rhombohedral CsTmS₂ [R3̄m, rhombohedral], point defect Ba_Cs, at the allowed chemical potentials that minimize its formation energy by r²SCAN+rVV10 with HSE06 band edges => charge-state +1 formation energy (E_F at the VB maximum) -1.97 eV, charge-state 0 formation energy (E_F at the VB maximum) 0.99 eV
triclinic Na₂Cu₂Si₄O₁₁ [P1̄, triclinic] by DFT (r2SCAN) => single-axis rms displacement u_rms (Na, 298 K) 0.130 Å, single-axis rms displacement u_rms (Cu, 298 K) 0.084 Å, single-axis rms displacement u_rms (Si, 298 K) 0.078 Å, single-axis rms displacement u_rms (O, 298 K) 0.106 Å
CaPbBr4 [P2/m] by r²SCAN+rVV10 => E_exfol 10.2 meV Å⁻², exfoliation energy per atom 55 meV/atom, exfoliation energy relative to a lower-energy bulk stacking 10.6 meV Å⁻²
BaIrSbO6 [P312], (0001) surface, ending in half a plane of Ba over 3 O by DFT (r2SCAN) => Ir magnetic moment (topmost sites, within atomic spheres) 0.81 μB
rhombohedral MoS₂(0001)/cubic Mg₂Sn(111) by r²SCAN+rVV10 with HSE06 band edges => valence band offset (film relative to the substrate) -1.32 eV, conduction band offset (film relative to the substrate) 0.0453 eV
orthorhombic Ni₄Zn₃Ga [Pmma, orthorhombic] by DFT (r2SCAN) => D(E_F) 0.34 per eV per atom
trigonal MnCo₃Ge₂ [P3̄m1, trigonal] by DFT (r2SCAN) => max. atomic moment 3.29 μB, magnetization 1.01 T, absolute value of the spin polarization at E_F 57 %, E(lowest non-FM order) − E(FM) 57.5 meV per magnetic atom
4H-silicon carbide, B_Si–Oᵢ by hybrid DFT (HSE06) (remark: B_Si–O_i(+1) can rearrange into a lower defect; B_Si–O_i can rearrange into a lower defect) => E_b (positive if bound) for B_Si⁰ + Oᵢ⁺ -> (B_Si–Oᵢ)⁺ 2.27 eV
amorphous silicon-nitrogen-hydrogen (36.4 at.% Si, 37.7 at.% N and 26 at.% H, mass density 2.3 g cm⁻³) by r²SCAN+rVV10 (remark: a learned potential made the glass) => optical dielectric constant 3.82, static dielectric constant (electronic + ionic) 6.47
La3Ru2Sn3 [C2/m] by DFT (r2SCAN) => real permittivity ε′ at 633 nm 2.3, imaginary part of the dielectric function at 633 nm 21
orthorhombic Zr₂VB₄ [Immm, orthorhombic] by DFT (PBEsol) => softest optical mode frequency at q = 0 (negative if unstable) 179.4 1/cm
Ba3SnP3 [P21/c], interstitial H, in the growth that favours it most by r²SCAN+rVV10 with HSE06 band edges => formation energy with the Fermi level at midgap 0.96 eV